1. Y3Co2Ge3 (Cmcm), (010) surface, ending in 2 Y over 2 Ge: r²SCAN surface energy 0.99 J/m2
2. MoSe4Br (P-1, No. 2): r2SCAN+rVV10 shifted to the HSE06 gap refractive index at long wavelengths 3.07, electronic permittivity 9.41, refractive index at 589 nm 3.71, birefringence at long wavelengths 0.564, birefringence at 589 nm 1.033, onset of direct absorption at 1 per μm 2.09 eV
3. EuCoGe3 (I4mm, No. 107): SevenNet-l3i5 (machine-learned potential) formation energy -0.51 eV/atom
4. Sr2MgI6 (C2/m): vdW-DF3-opt1 mean electron effective mass 0.36 m_e
5. rhombohedral YOF(0001)/monoclinic PbTi3O7(001): r2SCAN+rVV10 with HSE06 band edges valence offset (film less substrate) -0.79 eV, conduction offset (film less substrate) 2.58 eV
6. GdAu2 (I4/mmm, No. 139): r²SCAN reflectance (450 nm) 48 %, reflectance (550 nm) 48 %, reflectance (633 nm) 47 %, reflectance (650 nm) 48 %
7. Mg2Co2Si (P4/mbm, No. 127): r²SCAN nearest neighbours (Co–Si) 2.24 Å, nearest neighbours (Mg–Co) 2.64 Å
8. Ag6AuGe (Amm2, No. 38): r²SCAN mean Bader charge (Ag) 0.05 e, mean Bader charge (Au) -0.40 e, mean Bader charge (Ge) 0.10 e